Computed values

AsP5, sheet
functional: HSE06
a: 3.324 Å
cell length b: 14.24 Å
vertical distance between the top and bottom atoms: 2.970 Å

Mg2Y3In [P-3m1]
functional: r2SCAN
a: 5.347 Å
c-axis length: 6.553 Å
mass density: 4.402 g/cm³
mean distance to the closest neighbouring atom: 3.217 Å

Co$_{2}$VSi$_{3}$ [R3m], +0.5% strain applied along the [0001] axis
functional: r2SCAN
a: 3.738 Å
c-axis length: 19.16 Å
mass density: 5.438 g/cm³
mean distance to the closest neighbouring atom: 2.307 Å
shortest bond length from Si to its first coordination sphere: 2.308 Å
distance from silicon to the furthest atom in its first coordination sphere: 2.742 Å

TaKAs$_{2}$ [I$\bar{4}$2d], +0.8% (001) biaxial strain
functional: HSE06
a: 7.179 Å
c-axis length: 10.63 Å
mass density: 4.484 g/cm³
mean distance to the closest neighbouring atom: 2.689 Å
shortest bond length from K to its first coordination sphere: 3.425 Å
distance from potassium to the furthest atom in its first coordination sphere: 3.425 Å

CaTl3 [Pm-3m]
functional: r2SCAN
a: 4.823 Å
expt.: a = 4.804 Å (ordered Cu3Au type)

ZrSrSb [I4/mmm]
functional: r2SCAN
a: 4.490 Å
c-axis length: 17.73 Å
mass density: 5.588 g/cm³
mean distance to the closest neighbouring atom: 3.160 Å
shortest bond length from Sb to its first coordination sphere: 3.084 Å
distance from antimony to the furthest atom in its first coordination sphere: 3.690 Å

2H-niobium disulphide [P6$_{3}$/mmc], -1.2% (0001) biaxial strain
functional: r2SCAN+D3(BJ)
a: 3.293 Å
c-axis length: 12.00 Å
mass density: 4.627 g/cm³
mean distance to the closest neighbouring atom: 2.462 Å
shortest bond length from Nb to its first coordination sphere: 2.462 Å
distance from niobium to the furthest atom in its first coordination sphere: 2.462 Å
expt.: unstrained NbS2 (hexagonal, P63/mmc): density 4.41 g/cm³; unstrained NbS2 (hexagonal, two-layer, P63/mmc): a = 3.31, c = 11.89 Å

monoclinic tungsten dioxide [P2$_{1}$/c]
functional: optB88-vdW
a: 5.602 Å
cell length b: 4.932 Å
c-axis length: 5.701 Å
β angle: 120.58 degrees
expt.: a = 4.86, c = 2.77 Å (distorted rutile, rutile-type tetragonal cell of distorted structure, on the paper's own axes)